| Compound | Space group | Method | Result |
|---|---|---|---|
| As4 Cd1 Mg1 Zn2 | P2_1 | r2SCAN | calculated smallest direct band-gap energy E_g,dir 0.90 eV |
| NaTlZrBr6 | P-31c | r2SCAN+rVV10 | calculated smallest direct band-gap energy E_g,dir 2.56 eV; calculated E_g (with SOC) 2.32 eV |